Simulation summary

DFT-PBEsol predicts that Mn₃TaTi₂Ge₃ [Amm2] has a unit cell volume (18 atoms) of 243.9 Å³.

SevenNet-l3i5+D3(BJ) (machine-learned potential) gives TiSb₂O₆F₂ [P3̄] a unit cell volume of 170.1 Å³ and a number of atoms in the cell of 11.